Calculated properties

Formula, Space group, Case, Theory, Remark, Result, observed
V2O3(SeO3)2, "P21/c, monoclinic", "oxygen monovacancy, site 4e, (x, y, z) = (0.06, 0.54, 0.84), μ limit with the lowest defect E_form", r2SCAN+rVV10 with HSE06 band edges, further charges may be stable, formation energy with the Fermi level at midgap 0.76 eV, -
ReCl6, "P-31m, trigonal", "+2% (0001) biaxial strain, out-of-plane dimension fixed", DFT-LDA, -, net magnetic moment μ 0.05 μ_B/atom, -
monoclinic HfO2, -, nitrogen–copper complex (N_O–Cu_i), r²SCAN, the host may rearrange around N_O–Cu_i(-2), (0/-2) transition level above the valence band 4.37 eV, -
CaF2, Fm-3m, La on Ca's site next to interstitial F, HSE, the host may rearrange around La_Ca–F_i(-1); the host may rearrange around La_Ca–F_i(-2), (-1/-2) double acceptor level above the valence band 9.37 eV; (-1/-2) double acceptor level below the conduction band 0.08 eV, -
Cs2Ag2HgCl6, R-3m, -, r2SCAN+rVV10, -, energy above the convex hull 66 meV per atom; cohesion energy 2.79 eV/atom; theoretical density 4.40 g/cm3; ΔH_f (incl. SOC) -1.287 eV/atom, -
MnCu2Al, "Fm-3m, cubic", keeping the MnNi2Al lattice, r2SCAN+SOC, -, average DOS within approximately ±0.2 eV of the Fermi level 0.280 states/eV per atom; maximum local spin moment 3.673 Bohr magnetons; maximum magnitude of the site-projected orbital moment 0.004 Bohr magnetons, "unstrained MnCu2Al (Heusler, Fm-3m): ordered moment 4 μB (for Mn)"
Rb2CeZn3F12, "R-3m, rhombohedral", -, r2SCAN shifted to the HSE06 gap, -, refractive index in the long-wavelength limit 1.53; electronic part of the relative permittivity (ε_el) 2.36; real part of the complex refractive index at 589 nm 1.56; birefringence in the long-wavelength limit 0.031; optical anisotropy Δn (589 nm) 0.028; direct-transition absorption onset at α = 1 × 10⁴ cm⁻¹ 3.39 eV, -
Li2Sn(OH)6, P21/c, holes, r2SCAN with spin–orbit coupling, "The holes are so heavy that they may hop rather than move in bands, which the calculation assumes", thermopower S with 1e+18 carriers/cm³ at room temperature 731 uV/K; thermopower S with 1e+19 carriers/cm³ at room temperature 532 uV/K; thermopower S with 1e+20 carriers/cm³ at room temperature 336 uV/K; thermopower S with 1e+21 carriers/cm³ at room temperature 151 uV/K, -
ordered Zr0.5Ti0.5GeO4, "Immm, orthorhombic", at a pressure of 5 GPa, PET-OMat-S (machine-learned potential), -, lowest optical-branch frequency at the BZ center (negative for an imaginary mode) 18.98 cm⁻¹, -
Ru2GaAl, Fm-3m, -, r²SCAN, -, average QTAIM charge of Ru -1.28 e; average QTAIM charge of Ga 0.51 e; average QTAIM charge of Al 2.05 e, -
Y2CBi, "P63/mmc, hexagonal", -, r²SCAN, -, V/N 22.8 Å³ per atom, -
LaMgPt4Ga2, "R-3m, rhombohedral", -, r²SCAN, -, "resistivity × MFP, worst axis 24.9 ×10⁻¹⁶ Ω m²", -
C12H17NS, "P21, monoclinic", -, r2SCAN+rVV10, -, energy above the convex hull 112 meV per atom; cohesion energy 4.61 eV/atom; theoretical density 1.28 g/cm3, -
Zr2CoAs, P21/m, -, r²SCAN, -, distance between the nearest cobalt and arsenic atoms 2.45 Å; distance between the nearest zirconium and cobalt atoms 2.65 Å, -
La3MnFeS7, P63, at 300 K, r²SCAN, -, intragrain lattice thermal conductivity along a for a grain size of 100 nm 1.0 W/mK; κ_L ∥ b (within one 100 nm grain) 1.0 W/mK; κ_L along c in a single 100 nm grain 1.5 W/mK, -
Ca2Ni3AgSb4, "P-4m2, tetragonal", -, r²SCAN, -, ΔH_f -0.49 eV/atom, -
NaAg2IrBr8, "P-1, triclinic", -, r2SCAN+rVV10, -, DOS at E_F 0.23 per eV per atom, -
MnPt2Te6, C2/m, -, HSE, -, theoretical electronic band gap 0.00 eV, -
Fe2Pt9Au, P4/mmm, -, r²SCAN, -, bulk modulus B_0 241 GPa, -
NaAlTe2, "I-42d, tetragonal", -, HSE06+D3, -, theoretical electronic band gap 3.15 eV, -
Sr3Al2As4, "C2/c, monoclinic", "neutral strontium monovacancy, in the strontium-rich limit, 4e position at fractional coordinates 0, 0.1, 0.25", r2SCAN+rVV10, -, formation energy before geometry optimization 4.99 eV, -
Li2MnHfO4, "I-4m2, tetragonal", -, r2SCAN+U, -, energy separation to the next valence band of the same spin 0.62 eV, -
Rh2BiSb, "P21/c, monoclinic", -, r²SCAN, -, mean Rh Bader volume 18.4 Å^3; mean Bi Bader volume 23.0 Å^3; mean Sb Bader volume 20.4 Å^3, -
monolayer antimonene on Co(0001), -, -, r2SCAN+rVV10 with HSE06 band edges, "this method failed a lab check: a barrier's change between two contacts, against spectra", n-type SBH 0.778 eV; p-type SBH 0.692 eV, -